Simulation summary

## Cd2Al2O5 [Cc], gap: HSE06, wavelength: 589, thickness: 500
an independent-particle absorption spectrum (r2SCAN, shifted to HSE06's gap) results
computed absorption onset offset E_onset − E_g: 0.65 eV
optical constant n at 589 nm: 1.93
589 nm birefringence: 0.006

## aluminum antimonate [Pna21], gap: G0W0, wavelength: 589, thickness: 500
an independent-particle absorption spectrum (r2SCAN+rVV10, shifted to G0W0's gap) results
computed absorption onset offset E_onset − E_g: 0.10 eV
optical constant n at 589 nm: 1.86
589 nm birefringence: 0.056